Computed values

PbCa2SrS4 (Imma) by r2SCAN+rVV10 → shortest Ca–S distance 2.86 Å, shortest Sr–S distance 2.97 Å, shortest Pb–S distance 2.98 Å
La4PtTe2S (P2/m) by r2SCAN+rVV10 → shortest La–Pt distance 2.91 Å, shortest La–S distance 2.96 Å, shortest La–Te distance 3.23 Å